Ga0.35In0.65TaO4 in P2/c, random alloy / DFT-HSE06 / band gap from the valence band maximum to the conduction band edge near k = (0.29, 0.49, 0.35) 5.51 eV / band gap to the lowest conduction band at (0, 0.5, 0) on the Brillouin zone boundary 5.60 eV / band gap to the lowest conduction state at the zone centre (Γ) 5.70 eV
ZnSiP0.219As1.781 in I-42d, random alloy / DFT-HSE06 / band gap from the valence band maximum to the conduction band edge near k = (0.07, 0, 1) 1.94 eV / band gap to the lowest conduction band at (0.5, 0.5, 0) on the Brillouin zone boundary 2.08 eV
GaP0.893As0.107 in P63mc, random alloy / DFT-HSE06 / band gap from the valence band maximum to the conduction band edge near k = (0.45, 0, 0.33) 2.16 eV / M-point conduction band edge relative to the VBM 2.17 eV
Sr0.267Ba0.733S3 in P-421m, random alloy / DFT-HSE06 / band gap from the valence band maximum to the conduction band edge near k = (0, 0, 0.13) 2.51 eV